## Mo7Cr (R-3m)
r²SCAN results
plasma energy ħω_p: 4.03 eV
vF,rms: 4.85 ×10⁵ m/s
ρ0λ product: 16.3 ×10⁻¹⁶ Ω m²
minimum plasma frequency: 3.98 eV
largest principal plasma frequency: 4.12 eV
resistivity × MFP along the best axis: 15.7 ×10⁻¹⁶ Ω m²

## CaCuMg6O8 (P4/mmm)
r2SCAN+U results
plasma energy ħω_p: 1.29 eV
vF,rms: 4.00 ×10⁵ m/s
ρ0λ product: 121 ×10⁻¹⁶ Ω m²
minimum plasma frequency: 0.17 eV
largest principal plasma frequency: 1.58 eV
resistivity × MFP along the best axis: 81.3 ×10⁻¹⁶ Ω m²

## Y2PdCu (P4/mmm)
r²SCAN results
plasma energy ħω_p: 5.50 eV
vF,rms: 5.93 ×10⁵ m/s
ρ0λ product: 10.0 ×10⁻¹⁶ Ω m²
minimum plasma frequency: 5.32 eV
largest principal plasma frequency: 5.58 eV
resistivity × MFP along the best axis: 9.53 ×10⁻¹⁶ Ω m²

## CrV2Se6 (C2/m)
r2SCAN+rVV10 results
plasma energy ħω_p: 1.55 eV
vF,rms: 2.23 ×10⁵ m/s
ρ0λ product: 52.1 ×10⁻¹⁶ Ω m²
minimum plasma frequency: 0.33 eV
largest principal plasma frequency: 2.15 eV
resistivity × MFP along the best axis: 29.6 ×10⁻¹⁶ Ω m²

## TiAuIn (P63/mmc)
r²SCAN results
plasma energy ħω_p: 3.03 eV
vF,rms: 4.03 ×10⁵ m/s
ρ0λ product: 22.6 ×10⁻¹⁶ Ω m²
minimum plasma frequency: 2.62 eV
largest principal plasma frequency: 3.72 eV
resistivity × MFP along the best axis: 16.2 ×10⁻¹⁶ Ω m²

## Mg3Ir3Zn2B (P-62m)
r²SCAN results
plasma energy ħω_p: 3.66 eV
vF,rms: 6.46 ×10⁵ m/s
ρ0λ product: 24.7 ×10⁻¹⁶ Ω m²
minimum plasma frequency: 3.43 eV
largest principal plasma frequency: 4.09 eV
resistivity × MFP along the best axis: 18.0 ×10⁻¹⁶ Ω m²

## Ba2Sn4Bi5 (C2/m)
r2SCAN+rVV10 results
plasma energy ħω_p: 3.94 eV
vF,rms: 6.61 ×10⁵ m/s
ρ0λ product: 22.3 ×10⁻¹⁶ Ω m²
minimum plasma frequency: 3.03 eV
largest principal plasma frequency: 4.32 eV
resistivity × MFP along the best axis: 18.4 ×10⁻¹⁶ Ω m²

## Y2NiAuAl4 (Amm2)
r²SCAN results
plasma energy ħω_p: 3.56 eV
vF,rms: 6.48 ×10⁵ m/s
ρ0λ product: 25.6 ×10⁻¹⁶ Ω m²
minimum plasma frequency: 2.61 eV
largest principal plasma frequency: 4.19 eV
resistivity × MFP along the best axis: 18.5 ×10⁻¹⁶ Ω m²